Computed values

- CaYNb2O7 [Imma]: r2SCAN average QTAIM charge of Ca 1.62 e, average QTAIM charge of Y 2.28 e, average QTAIM charge of Nb 2.73 e, average QTAIM charge of O -1.34 e